Computed values

formula, space group, method, remark, magnetic moment per formula unit [μB]
tetragonal Ir3SrKSi3, P4/nmm, r2SCAN+rVV10, -, 0.00
NaRh2NbO6, C2/m, r2SCAN, -, 0.00
cubic SnAlV6, Pm-3, LDA, -, 0.00
triclinic V7ZrSr32N32, P1, r2SCAN, the magnetic order is undecided, 1.00